Calculated properties

According to DFT-r2SCAN, Ni2Al9 (P21/c) has an elastic stiffness C44 of 65.6 GPa, an elastic stiffness C55 of 43.3 GPa, an elastic stiffness C66 of 61.3 GPa, an elastic stiffness C15 of -8.1 GPa, an elastic stiffness C25 of -3.8 GPa and an elastic stiffness C35 of 9.0 GPa. According to r²SCAN+rVV10, C20H20N6NiO10 (P-1) has an elastic stiffness C24 of -4.6 GPa, an elastic stiffness C25 of 3.3 GPa, an elastic stiffness C26 of -2.8 GPa, an elastic stiffness C34 of -4.8 GPa, an elastic stiffness C35 of 9.9 GPa and an elastic stiffness C36 of -4.2 GPa. According to DFT-r2SCAN, Mg3Rh7P4 (C2/m) has an elastic stiffness C44 of 53.7 GPa, an elastic stiffness C55 of 72.1 GPa, an elastic stiffness C66 of 73.3 GPa, an elastic stiffness C15 of 1.0 GPa, an elastic stiffness C25 of 1.6 GPa and an elastic stiffness C35 of 12.5 GPa. At the r²SCAN+U level, PdCoSr₂O₅ (Cmc2₁, no. 36) shows an elastic stiffness C11 of 225 GPa, an elastic stiffness C12 of 45.5 GPa, an elastic stiffness C13 of 43.7 GPa, an elastic stiffness C22 of 128 GPa, an elastic stiffness C23 of 64.6 GPa and an elastic stiffness C33 of 88.0 GPa. According to DFT-r2SCAN, Pd₇Gd₃P₄ (C2/m, no. 12) has an elastic stiffness C46 of -6.2 GPa. According to DFT-r2SCAN, Zn₈AuPt₂ (Immm, no. 71) has an elastic stiffness C11 of 182 GPa, an elastic stiffness C12 of 120 GPa, an elastic stiffness C13 of 123 GPa, an elastic stiffness C22 of 114 GPa, an elastic stiffness C23 of 114 GPa and an elastic stiffness C33 of 145 GPa. At the DFT-r2SCAN level, Zn₂Rh₃Ge (Cmmm, no. 65) shows an elastic stiffness C44 of 89.1 GPa, an elastic stiffness C55 of 93.2 GPa and an elastic stiffness C66 of 74.3 GPa. According to DFT-r2SCAN, AlZn₂Ni₂ (Imma, no. 74) has an elastic stiffness C44 of 50.3 GPa, an elastic stiffness C55 of 37.3 GPa and an elastic stiffness C66 of 92.3 GPa. According to DFT-r2SCAN, Cu₄Tb₃Ge₄ (Immm, no. 71) has an elastic stiffness C44 of 65.8 GPa, an elastic stiffness C55 of 72.6 GPa and an elastic stiffness C66 of 91.0 GPa. At the r²SCAN+rVV10 level, C15H13MnNO5 (P-1) shows an elastic stiffness C44 of 21.3 GPa, an elastic stiffness C55 of 9.0 GPa, an elastic stiffness C66 of 7.2 GPa, an elastic stiffness C14 of -1.2 GPa, an elastic stiffness C15 of 0.5 GPa and an elastic stiffness C16 of -0.4 GPa. According to DFT-r2SCAN, Co3Rh2Ir4 (C2/m) has an elastic stiffness C44 of 185 GPa, an elastic stiffness C55 of 134 GPa, an elastic stiffness C66 of 125 GPa, an elastic stiffness C15 of 34.9 GPa, an elastic stiffness C25 of 24.7 GPa and an elastic stiffness C35 of -65.4 GPa. According to DFT-r2SCAN, Rh₂Sc₅ (C2/c, no. 15) has an elastic stiffness C46 of -5.9 GPa. According to r²SCAN+rVV10, C18H10BrFNNiS10 (P1) has an elastic stiffness C24 of -6.1 GPa, an elastic stiffness C25 of 3.1 GPa, an elastic stiffness C26 of -3.3 GPa, an elastic stiffness C34 of -4.9 GPa, an elastic stiffness C35 of 3.4 GPa and an elastic stiffness C36 of -3.4 GPa. According to r²SCAN+U, VBaOF₄ (Fdd2, no. 43) has an elastic stiffness C11 of 89.4 GPa, an elastic stiffness C12 of 31.8 GPa, an elastic stiffness C13 of 30.2 GPa, an elastic stiffness C22 of 92.5 GPa, an elastic stiffness C23 of 35.6 GPa and an elastic stiffness C33 of 103 GPa. At the r²SCAN+U level, Fe₉Ca₄O₁₇ (P1, no. 1) shows an elastic stiffness C45 of 0.0 GPa, an elastic stiffness C46 of 0.4 GPa and an elastic stiffness C56 of 0.0 GPa. According to DFT-r2SCAN, In₃Zr₂ (P4/m, no. 83) has an elastic stiffness C11 of 156 GPa, an elastic stiffness C12 of 57.9 GPa, an elastic stiffness C13 of 67.8 GPa, an elastic stiffness C33 of 145 GPa, an elastic stiffness C44 of 73.6 GPa and an elastic stiffness C66 of 47.2 GPa. According to DFT-r2SCAN, Cu8Zn2Al (C2/m) has an elastic stiffness C11 of 232 GPa, an elastic stiffness C12 of 136 GPa, an elastic stiffness C13 of 72.3 GPa, an elastic stiffness C22 of 173 GPa, an elastic stiffness C23 of 136 GPa and an elastic stiffness C33 of 235 GPa. According to DFT-r2SCAN, AgIrTeO6 (P-31c) has an elastic stiffness C11 of 241 GPa, an elastic stiffness C12 of 133 GPa, an elastic stiffness C13 of 42.2 GPa, an elastic stiffness C33 of 68.6 GPa, an elastic stiffness C44 of 13.1 GPa and an elastic stiffness C15 of -2.4 GPa. According to r²SCAN+rVV10, VTaCu₆Te₈ (P4̄m2, no. 115) has an elastic stiffness C11 of 70.0 GPa, an elastic stiffness C12 of 20.7 GPa, an elastic stiffness C13 of 22.7 GPa, an elastic stiffness C33 of 67.7 GPa, an elastic stiffness C44 of 24.4 GPa and an elastic stiffness C66 of 22.3 GPa. According to r²SCAN+rVV10, S (P2₁2₁2₁, no. 19) has an elastic stiffness C11 of 23.9 GPa, an elastic stiffness C12 of 6.2 GPa, an elastic stiffness C13 of 4.6 GPa, an elastic stiffness C22 of 15.0 GPa, an elastic stiffness C23 of 7.6 GPa and an elastic stiffness C33 of 13.5 GPa. At the DFT-r2SCAN level, Sc₃Te₂Se (C2/m, no. 12) shows an elastic stiffness C11 of 115 GPa, an elastic stiffness C12 of 41.8 GPa, an elastic stiffness C13 of 53.7 GPa, an elastic stiffness C22 of 118 GPa, an elastic stiffness C23 of 52.8 GPa and an elastic stiffness C33 of 112 GPa. At the DFT-r2SCAN level, Ti6CSe2 (C2/m) shows an elastic stiffness C11 of 172 GPa, an elastic stiffness C12 of 113 GPa, an elastic stiffness C13 of 119 GPa, an elastic stiffness C22 of 256 GPa, an elastic stiffness C23 of 101 GPa and an elastic stiffness C33 of 251 GPa. According to r²SCAN+rVV10, TaSbF₁₀ (P1̄, no. 2) has an elastic stiffness C44 of 9.8 GPa, an elastic stiffness C55 of 12.5 GPa, an elastic stiffness C66 of 10.7 GPa, an elastic stiffness C14 of 2.0 GPa, an elastic stiffness C15 of 0.1 GPa and an elastic stiffness C16 of -0.7 GPa. According to DFT-r2SCAN, Pt₄Sc₃Ge₄ (Immm, no. 71) has an elastic stiffness C11 of 240 GPa, an elastic stiffness C12 of 95.4 GPa, an elastic stiffness C13 of 103 GPa, an elastic stiffness C22 of 299 GPa, an elastic stiffness C23 of 106 GPa and an elastic stiffness C33 of 271 GPa.